DFT results

Crystal; Symmetry; Theory; Result
CsPaS₃; P6₃/mmc; r²SCAN+rVV10; cell volume V (10 atoms) 327.7 Å³
LiLu4RhSi4; P21/m; GGA-PBE; cell volume V (20 atoms) 379.4 Å³
Mg₄In₃Sn; P4/mmm; MS1; cell volume V (8 atoms) 182.9 Å³
La₂TaNbO₈; C2; optB88-vdW; "cell volume V 336.6 Å³; number of formula units Z 2"